r²SCAN+U+rVV10 gives RbWOBr4 (space group C2/m) a net moment m per formula unit of 0.00 μ_B. PBEsol predicts that orthorhombic CoFe (space group Cmmm) has a net moment m per formula unit of 4.38 μ_B. HSE06 gives orthorhombic Fe$_{2}$MnPb$_{3}$ (space group Cmmm) (remark: another spin order may be lower) a net moment m per formula unit of 9.55 μ_B. PBE gives cubic NiTeTi$_{6}$ (space group Pm$\bar{3}$) a net moment m per formula unit of 0.00 μ_B.